Simulation summary

formula; symmetry; system; theory; result; observed
rhombohedral Ca3O(OH)4; R-3m; -; the Bethe-Salpeter equation (on r2SCAN's bands); "binding energy of the lowest singlet exciton by the Bethe-Salpeter equation 0.616 eV; height of the first bright exciton above the lowest singlet 0.000 meV; separation of the lowest singlet from the first that isn't dark 0.000 meV; total oscillator strength of the first bright exciton 2.31 per nm³; best-polarised oscillator strength of the first bright exciton 3.5 per nm³; height of the lowest singlet exciton above the lowest triplet 84.1 meV"; -
hexagonal YCl3; P63/mmc; -; the Bethe-Salpeter equation (on r2SCAN's bands); "binding energy of the lowest singlet exciton by the Bethe-Salpeter equation 1.173 eV; height of the first bright exciton above the lowest singlet 488 meV; total oscillator strength of the first bright exciton 0.93 per nm³; best-polarised oscillator strength of the first bright exciton 2.8 per nm³; height of the lowest singlet exciton above the lowest triplet 47.4 meV"; -
orthorhombic CsPbBr3; Pmmn; -; the Bethe-Salpeter equation (on r2SCAN's bands); "binding energy of the lowest singlet exciton by the Bethe-Salpeter equation 0.671 eV; height of the first bright exciton above the lowest singlet 0.000 meV; total oscillator strength of the first bright exciton 1.59 per nm³; best-polarised oscillator strength of the first bright exciton 4.8 per nm³; height of the lowest singlet exciton above the lowest triplet 262.1 meV"; CsPbBr3 (Pnma): exciton binding energy 40 meV (bulk, approximate)
orthorhombic BNH2; Pmn21; -; the Bethe-Salpeter equation (on r2SCAN's bands); "binding energy of the lowest singlet exciton by the Bethe-Salpeter equation 0.836 eV; height of the first bright exciton above the lowest singlet 0.000 meV; total oscillator strength of the first bright exciton 0.18 per nm³; height of the lowest singlet exciton above the lowest triplet 313.9 meV"; -
cubic KCaIrH6; F-43m; -; the Bethe-Salpeter equation (on r2SCAN's bands); "binding energy of the lowest singlet exciton by the Bethe-Salpeter equation 1.117 eV; height of the first bright exciton above the lowest singlet 373 meV; total oscillator strength of the first bright exciton 0.45 per nm³; height of the lowest singlet exciton above the lowest triplet 199.8 meV"; -
triclinic Pb3(PF6)F5; P1; gap: HSE06; the Bethe-Salpeter equation (on r2SCAN's bands); "binding energy of the lowest singlet exciton by the Bethe-Salpeter equation 1.307 eV; height of the first bright exciton above the lowest singlet 0.000 meV; total oscillator strength of the first bright exciton 1.30 per nm³; best-polarised oscillator strength of the first bright exciton 3.9 per nm³; height of the lowest singlet exciton above the lowest triplet 574.6 meV"; -
monoclinic Na2H(OH); P21/m; -; the Bethe-Salpeter equation (on r2SCAN's bands); "binding energy of the lowest singlet exciton by the Bethe-Salpeter equation 1.193 eV; height of the first bright exciton above the lowest singlet 0.000 meV; total oscillator strength of the first bright exciton 5.81 per nm³; best-polarised oscillator strength of the first bright exciton 17.4 per nm³; height of the lowest singlet exciton above the lowest triplet 504.1 meV"; -
tetragonal Cs3ZnH5; I4/mcm; -; the Bethe-Salpeter equation (on r2SCAN's bands); binding energy of the lowest singlet exciton by the Bethe-Salpeter equation 0.421 eV; -